Q: What does PBE+D3(BJ) give for HfTiBr5Cl3 in P1?
A: The unit cell volume (10 atoms) is 291.5 Å³.

Task: estimate the optPBE-vdW result for Pt4Ni in C2/m, #12.
Answer: unit cell volume 150.8 Å³, number of formula units Z 2 and volume per atom 15.08 Å³

Task: estimate the DFT (PBEsol) result for Fe2Co3Ge in P-3m1, #164.
Answer: unit cell volume (Z = 1) 67.02 Å³

Q: What does r2SCAN meta-GGA give for Mo2Ni6P3 in Pmmn, #59?
A: The unit cell volume (22 atoms) is 253.0 Å³.

Task: estimate the DFT-LDA result for LiZrRuBi in F-43m, #216.
Answer: unit cell volume (16 atoms) 266.3 Å³

Q: What does r²SCAN+U give for Li2Ni5FeO8 in Cmmm, #65?
A: The unit cell volume is 283.5 Å³ and the number of atoms in the cell is 32.

Task: estimate the r2SCAN meta-GGA result for Hg2SSe in Cm, #8.
Answer: unit cell volume 446.5 Å³ and number of formula units Z 4

Task: estimate the r²SCAN+rVV10 result for Ag2(NO3)Cl in Pnma, #62.
Answer: unit cell volume (28 atoms) 402.9 Å³

Task: estimate the HSE06 hybrid DFT result for Pt4AlGa3Ge4 in P-43m, #215.
Answer: unit cell volume 211.2 Å³ and number of formula units Z 1

Q: What does r²SCAN+rVV10 give for TlAg2IrCl6 in R-3?
A: The unit cell volume (hexagonal axes, Z = 3) is 767.7 Å³ and the volume per atom is 25.59 Å³.

Q: What does PET-OMat-S (machine-learned potential) give for LaIrC2 in Cmcm?
A: The unit cell volume is 234.2 Å³, the number of atoms in the cell is 16 and the volume per atom is 14.64 Å³.

Task: estimate the SevenNet-0 (machine-learned potential) result for Y3GaO6 in R3, #146.
Answer: unit cell volume (hexagonal axes, 30 atoms) 406.8 Å³

Q: What does SevenNet-l3i5 (machine-learned potential) give for Cs2AuCl in P4/mmm, #123?
A: The unit cell volume (Z = 1) is 161.3 Å³.

Task: estimate the MACE-MPA-0 (machine-learned potential) result for HfMn2Cu3 in P4/mmm, #123.
Answer: unit cell volume 87.65 Å³, number of formula units Z 1 and volume per atom 14.61 Å³

Q: What does SevenNet-0 (machine-learned potential) give for Au5Mn2Sb in I4/mmm, #139?
A: The unit cell volume is 292.7 Å³ and the number of formula units Z is 2.

Task: estimate the DFT (PBEsol) result for alpha-BiFeO3.
Answer: unit cell volume (hexagonal axes, Z = 6) 363.0 Å³

Q: What does r²SCAN+rVV10 give for K2Sc2TeS6 in C2/m, #12?
A: The unit cell volume is 553.5 Å³, the number of formula units Z is 2 and the volume per atom is 25.16 Å³.

Q: What does r²SCAN+D3(BJ) give for As7P in P1, #1?
A: The unit cell volume (Z = 1) is 183.3 Å³.

Q: What does DFT (PBEsol) give for AlB4Sb3As2 in R3m, #160?
A: The unit cell volume (hexagonal axes, Z = 3) is 531.5 Å³ and the volume per atom is 17.72 Å³.

Task: estimate the r²SCAN+rVV10 result for Al5Sb4P in P21, #4.
Answer: unit cell volume 543.0 Å³, number of formula units Z 2 and volume per atom 27.15 Å³

Q: What does r2SCAN meta-GGA give for EuIrGa3 in I4mm?
A: The unit cell volume (Z = 2) is 195.9 Å³.

Q: What does r2SCAN meta-GGA give for Hf2C in Fd-3m?
A: The unit cell volume is 786.3 Å³ and the number of atoms in the cell is 48.

Task: estimate the r2SCAN meta-GGA result for LaAuZn in P-6m2, #187.
Answer: unit cell volume 70.08 Å³ and number of atoms in the cell 3

Task: estimate the r2SCAN meta-GGA result for NiP2 in I4/mmm.
Answer: unit cell volume 445.4 Å³, number of formula units Z 8 and volume per atom 18.56 Å³

Task: estimate the r²SCAN+U result for Li2AgUO4 in I4/mmm.
Answer: unit cell volume (Z = 2) 192.8 Å³

Q: What does EAM (force field) give for Cu3Co4Ni5 in Pmm2, #25?
A: The unit cell volume is 134.3 Å³ and the number of atoms in the cell is 12.

Task: estimate the r²SCAN+rVV10 result for CsYSiS4 in P21, #4.
Answer: unit cell volume 370.7 Å³ and number of formula units Z 2

Task: estimate the DFT (PBE) result for InAlCO in P63mc, #186.
Answer: unit cell volume (8 atoms) 101.0 Å³

Task: estimate the r2SCAN meta-GGA result for TaNbC2 in P-6.
Answer: unit cell volume 146.3 Å³ and number of formula units Z 3

Task: estimate the r²SCAN+rVV10 result for Cu9Sn2Rh in Immm, #71.
Answer: unit cell volume (24 atoms) 317.0 Å³

Q: What does r²SCANh give for L12 Pd3Sn in Pm-3m, #221?
A: The unit cell volume is 63.60 Å³ and the number of formula units Z is 1.

Q: What does DFT-LDA give for AgAl in I41/amd, #141?
A: The unit cell volume (Z = 4) is 126.1 Å³.